Simulation summary

At the r²SCAN level, RhRuO$_{4}$ in Cmmm shows a Rh 4d PDOS at E$_{F}$ (states/eV/Rh atom) of 0.39, a Ru 4d PDOS at E$_{F}$ (states/eV/Ru atom) of 0.43 and an O 2p PDOS at E$_{F}$ (states/eV/O atom) of 0.15.

At the r2SCAN+rVV10 level, Ca$_{7}$Bi$_{3}$N$_{2}$ in Cmmm shows a Ca 3d PDOS at E$_{F}$ (states/eV/Ca atom) of 0.14, a Bi 6s PDOS at E$_{F}$ (states/eV/Bi atom) of 0.036, a Bi 6p PDOS at E$_{F}$ (states/eV/Bi atom) of 0.85 and a N 2p PDOS at E$_{F}$ (states/eV/N atom) of 0.17.

According to r²SCAN, Sc$_{3}$Ni$_{8}$Pt in R3m has a Sc 3d PDOS at E$_{F}$ (states/eV/Sc atom) of 0.40, a Ni 3d PDOS at E$_{F}$ (states/eV/Ni atom) of 0.68 and a Pt 5d PDOS at E$_{F}$ (states/eV/Pt atom) of 0.30.

At the r²SCAN level, Mg$_{3}$AgSn$_{2}$ in P4/mmm shows an Ag 4d PDOS at E$_{F}$ (states/eV/Ag atom) of 0.035, a Sn 5s PDOS at E$_{F}$ (states/eV/Sn atom) of 0.076 and a Sn 5p PDOS at E$_{F}$ (states/eV/Sn atom) of 0.44.

According to r²SCAN, Y6ZnS4 in Cmcm has an Y 4d PDOS at E$_{F}$ (states/eV/Y atom) of 0.86, a Zn 3d PDOS at E$_{F}$ (states/eV/Zn atom) of 0.018 and a S 3p PDOS at E$_{F}$ (states/eV/S atom) of 0.069.

According to r²SCAN, YIrSn in P$\bar{6}$2m has an Y 4d PDOS at E$_{F}$ (states/eV/Y atom) of 0.67, an Ir 5d PDOS at E$_{F}$ (states/eV/Ir atom) of 0.53, a Sn 5s PDOS at E$_{F}$ (states/eV/Sn atom) of 0.019 and a Sn 5p PDOS at E$_{F}$ (states/eV/Sn atom) of 0.60.

According to r²SCAN, Zr$_{3}$PdN in Cmcm has a Zr 4d PDOS at E$_{F}$ (states/eV/Zr atom) of 0.66, a Pd 4d PDOS at E$_{F}$ (states/eV/Pd atom) of 0.20 and a N 2p PDOS at E$_{F}$ (states/eV/N atom) of 0.060.

According to r²SCAN, Y$_{6}$Rh$_{5}$Ag in Immm has an Y 4d PDOS at E$_{F}$ (states/eV/Y atom) of 0.43, a Rh 4d PDOS at E$_{F}$ (states/eV/Rh atom) of 0.44 and an Ag 4d PDOS at E$_{F}$ (states/eV/Ag atom) of 0.063.